[r²SCAN] PuFr2O4 [I4/mmm]: average electron effective mass = 3.70 m₀
[r2SCAN+D3(BJ)-ATM] ZrNa2Cl6 [R-3], free-standing 2D crystal, 2-layer (remark: doubtful: the result may have an error that comes from the set-up or the analysis): average electron effective mass = 2.76 m₀
[r2SCAN+U+rVV10] MnPb3Br6Cl2 [C2/m]: average electron effective mass = 0.57 m₀
[GGA-PBEsol] AlGaMgSe2Te2 [P1] (remark: doubtful): average electron effective mass = 0.38 m₀
[r2SCAN+rVV10] C24H24MnN6O8S2 [P-1]: average electron effective mass = 7.50 m₀
[r²SCAN] PtY3Rb3O8 [R-3m]: average electron effective mass = 1.00 m₀
[r2SCAN+U+rVV10] Fe2CuCl8 [C2/m]: average electron effective mass = 24.00 m₀
[r2SCAN+D3(BJ)-ATM] AlIn2ScO6 [C2/m]: average electron effective mass = 0.33 m₀
[optB88-vdW] Sn4LiKCl10 [I422]: average electron effective mass = 0.62 m₀
[r²SCAN] TiSn4O10 [P-1]: average electron effective mass = 2.10 m₀
[r2SCAN+rVV10] C8H12Br2N5ORe [P-1]: average electron effective mass = 15.00 m₀
[r²SCAN] BeBaPH [P3m1]: average electron effective mass = 0.73 m₀
[r2SCAN+rVV10] AgBSe2 [P2_1]: average electron effective mass = 0.75 m₀
[revTPSS] SnSiO4 [Pmmm]: average electron effective mass = 0.24 m₀
[r²SCAN] AgCuF3 [P63/mmc]: average electron effective mass = 3.00 m₀
[r²SCAN] LiAcVN3 [Cmcm]: average electron effective mass = 0.52 m₀
[r2SCAN+U] CrNiF6 [R-3]: average electron effective mass = 16.00 m₀
[HISS] BiIn2LiI6 [R3]: average electron effective mass = 0.70 m₀
[r2SCAN+rVV10] Fr2SeBr4Cl2 [I4/mmm]: average electron effective mass = 0.51 m₀
[r2SCAN+rVV10] MoK2CsS4 [Fmm2]: average electron effective mass = 2.80 m₀
[GGA-PBEsol] Al5P4Sb [I-4m2] (remark: doubtful): average electron effective mass = 0.34 m₀
[r²SCAN] K2TlVSe4 [I-42m]: average electron effective mass = 1.28 m₀
[r2SCAN+rVV10] Tl5IF4 [C2/m]: average electron effective mass = 0.32 m₀
[GGA-PBEsol] PbHgSSe [P3m1]: average electron effective mass = 0.22 m₀
[SCAN] HfAl2BaO6 [R32]: average electron effective mass = 0.57 m₀
[r2SCAN+rVV10] C15H17N5O2 [P-1]: average electron effective mass = 11.00 m₀
[DFT-LDA] AlGe3C3N [Pm]: average electron effective mass = 0.40 m₀
[r2SCAN+rVV10] OsTlLiBr6 [P-31c]: average electron effective mass = 18.00 m₀
[r2SCAN+rVV10] TiAt2 [P-3m1]: average electron effective mass = 2.80 m₀
[mTASK] AgNaTe [F-43m]: average electron effective mass = 0.17 m₀
[LDA (VWN)] As2S3 [Pnma], lattice parameters set to As2Se3 values: average electron effective mass = 0.36 m₀
[r²SCAN] Ga2FeS4 [I-42m]: average electron effective mass = 1.20 m₀